Calculations on ScTiIrO6 in P-31c, no. 163 with r2SCAN yield a volume per atom of 11.2 Å³ per atom.

With CHGNet 0.3.0 (machine-learned potential), we obtain for CuInSSe in I2_12_12_1, no. 24 (-1.5% axial strain in the [001] direction) a lowest Γ-point phonon frequency excluding acoustic modes (imaginary reported as negative) of 41.49 cm⁻¹.

With r2SCAN, we obtain for Ca2CuF6 in P42/mnm an in-plane (ab) hole effective mass of 26 m_e.

With r2SCAN+SOC, we obtain for Al4N3As in Pmm2, no. 25 (remark: doubtful: it includes the strain energy of another functional's geometry) an enthalpy of formation of -1.09 eV per atom.

Calculations on Nb3Te4 in P6_3/m, no. 176 with r2SCAN+rVV10 yield a Δa/a_0 in percent at a ΔV/V_0 of 1% of 0.42 and a Δc/c_0 in percent at a ΔV/V_0 of 1% of 0.17.

With PET-OMAD-S (machine-learned potential), we obtain for zircon-type CaCrO4 a compression modulus of 75 GPa. In experiments on CaCrO4 (I41/amd), the bulk modulus is 103.7 GPa.

With r2SCAN, we obtain for HfTaMo2 in Fm-3m, no. 225 a volume per atom of 17.3 Å³ per atom.

With r2SCAN+U, we obtain for Eu2(CN2)F2 in P-3m1 a mean atomic spin moment of europium including its induced spin density of 6.99 μ_B.

With r2SCAN + SOC, we obtain for Cs2NaBi in Cmcm a SOC-induced valence-band spin splitting of 0.00 meV, a valence-band spin-splitting coefficient α of 0.00 eV Å, a CB spin splitting of 0.00 meV and a conduction-band spin-splitting coefficient α of 0.00 eV Å.

Calculations on ScFe6Ga6 in Immm, no. 71 with r2SCAN yield a theoretical density of 7.37 g cm⁻³, an energy relative to the most stable decomposition products of -24 meV atom⁻¹, a cohesion energy of 4.05 eV per atom and a DOS at E_F of 0.40 per eV per atom.

Calculations on D0a Cu3Al (001) on top of tetragonal zinc silicon arsenide (110) with r2SCAN+rVV10 yield a minimum atom–atom distance between film and substrate of 2.26 Å and an interface dipole (ID) of 0.202 eV.

Calculations on CrO(SeO4) in P-1 with r2SCAN yield an elastic stiffness constant C24 of 5.3 GPa, an elastic stiffness constant C25 of 17.4 GPa, an elastic stiffness constant C26 of 39.3 GPa, an elastic stiffness constant C34 of -28.9 GPa, an elastic stiffness constant C35 of -35.3 GPa and an elastic stiffness constant C36 of 22.1 GPa.

With r2SCAN, we obtain for Hf2TiPd4Sb4 in I-42m, no. 121 an E above hull of 4 meV atom⁻¹, a cohesion energy of 4.72 eV per atom, a theoretical density of 8.99 g cm⁻³ and an E_form (SOC) of -0.713 eV per atom.

Calculations on SrTaO3 in Imma with r2SCAN+rVV10 yield a density of states within about 0.4 eV of the Fermi energy of 0.233 states/eV per atom.

With r2SCAN, we obtain for ScFeNiAl in F-43m, no. 216 a density of states at the Fermi level of 0.54 per eV per atom.

With r2SCAN, we obtain for ScZr6In in P-6m2, no. 187 a reflectance at 450 nm of 56 %, a reflectance at 550 nm of 58 %, a reflectance at 633 nm of 59 % and a reflectance at 650 nm of 59 %.

With r2SCAN + SOC, we obtain for FeIr4Ga3 in P4/mmm, no. 123 a spin contribution to the magnetization of 0.49 T.

Calculations on AlGa3SiO8 in Cm, no. 8 with r2SCAN yield a theoretical density of 4.933 g cm⁻³, an avg. NN distance r_NN of 1.814 Å, a lattice constant a of 12.13 Å, a lattice constant b of 2.913 Å, a unit-cell edge length c of 9.247 Å and an angle β between the conventional lattice vectors a and c of 126.1 °.

With r2SCAN+rVV10, we obtain for GdGePO in R-3m, no. 166 an electron effective mass m_n* (density of states) of 2.3 m_e, a N_C (300 K) of 8.5e+19 cm⁻³, an energy difference from the first conduction band to the next with the same spin of 0.01 eV, a valence-band hole effective mass of 0.86 m_e, a m_h* (DOS) of 1.7 m_e and a valence band effective density of states N_v at 300 K of 5.8e+19 cm⁻³.

With r2SCAN+rVV10, we obtain for K3YNp2S6 in C2/m an electron effective mass m* of 0.42 m_e.

Calculations on Cs2Sr2BiSb in P4mm with r2SCAN+rVV10 yield an energy spacing of the two uppermost valence bands of 0.00 eV.

With r2SCAN, we obtain for a (131)-oriented ScNiSi3 surface in Cmmm, no. 65 (terminated by NiSi3 over 2 Sc) a change in distance of the outermost Ni atoms from the slab midplane on relaxation of -0.22 Å.

Calculations on HoPd2Ge2 in I4/mmm with r2SCAN yield a phonon energy at which the cumulative resistivity at 77 K reaches 50% of its total of 8.8 meV.

Calculations on AgPd2S3 in P-3m1, no. 164 (T = 300 K) with r2SCAN yield a median group speed of heat-carrying modes in the direction of poorest heat conduction of 1.0 km s⁻¹ and a median τ of heat-carrying phonons along the direction of lowest κ of 8.6 ps.

Calculations on K2IrO4 in C2/m, no. 12 with r2SCAN yield a ΔE to next VB (same spin) of 0.37 eV.

With PET-MAD-S 1.6 (machine-learned potential), we obtain for Zr3NiO in Cmcm (-3% biaxial strain in the (001) plane) a volume per atom of 15.6 Å³ per atom.

With HSE06, we obtain for In on Ga's site next to interstitial N in wurtzite GaN in P63mc (remark: In_Ga–N_i(-1) is lower with its parts further apart) a binding energy (Fermi level at the conduction band minimum, isolated defects minus complex) of -0.28 eV.

With r2SCAN, we obtain for RhAs2 in Pnnm, no. 58 a density of states at the Fermi level of 0.29 per eV per atom.

With r2SCAN, we obtain for Sc6As3PS2 in C2/m an absorption cross section per unit volume of a small sphere in water from 400 to 700 nm of 12 μm²/μm³ and an absorption cross section per unit volume of a small sphere in water from 700 to 1350 nm of 13 μm²/μm³.

With rMS-RPBEl, we obtain for Ta2CrRu in Fm-3m, no. 225 a density of states within about 0.2 eV of the Fermi energy of 0.277 states/eV per atom and a mean magnitude of the group velocity on the Fermi surface of 4.960 10⁵ m/s.

Calculations on TlScP2Se7 in C2, no. 5 with r2SCAN+rVV10 yield an electron effective mass m* of 0.54 m_e.

With r2SCAN, we obtain for La2Pd2Pt in Immm an average interband ε₂ between 800 and 2500 nm of 23.